Simulation summary

[r2SCAN+SOC] Ba6RhP2I3 [C2/m]: spin splitting of the valence band = 0.00 meV, spin-splitting parameter α of the valence band = 0.00 eV Å, spin-orbit-induced spin splitting in the conduction band = 0.00 meV, spin-splitting strength α in the conduction band = 0.00 eV Å
[r2SCAN with HSE06's shift] amorphous Sb34Ga19Te47 (remark: a learned potential made the glass; this method failed a lab check: Tauc gap, between like materials): calculated optical band gap Eg from the Tauc plot = 0.543 eV
[DFT-r2SCAN] cubic CsPbF3 [Pm-3m]: calculated band gap = 3.18 eV
[DFT-r2SCAN] Ca2ZnGe3 [Pmm2]: dip position in the reflection spectrum = 660 nm, minimum reflectance of the dip = 34 %
[WC] ordered Mg0.5Hg0.5O [R-3m]: lowest Γ-point phonon frequency excluding acoustic modes (imaginary reported as negative) = 121.8 cm⁻¹
[r2SCAN+rVV10 with HSE06 band edges] ZnS(110) [F-43m]/TbNiSb(110) [F-43m] heterojunction (remark: 4f levels left out): valence band offset (ZnS relative to TbNiSb) = -1.71 eV, conduction band offset (ZnS relative to TbNiSb) = 1.24 eV
[r2SCAN+rVV10] R-3m Sb(0001) on Fm-3m MgO(100): shortest interatomic distance across the interface = 3.41 angstrom, dipole potential step across the interface = 0.241 eV
[optB88-vdW] PtRhNiAl3 [P4mm] (remark: doubtful: it includes the strain energy of another functional's geometry): total energy with respect to the I4/mmm-ordered phase = 12.15 meV atom⁻¹